DFT results

compound, symmetry, method, result
Y3PdZn2, P4/mmm, mBEEF, DOS within ~0.2 eV of EF 0.638 states/eV per atom
BiTeOF7, P-1, DFT-HSE06, formation energy from the elements -2.04 eV per atom
melilite-type Na2ZnV2O7, -, DFT-HSE06, computed Eg 4.90 eV
WMoSeS3, P3m1, r²SCAN+rVV10, me* (∥ ab) 0.45 m₀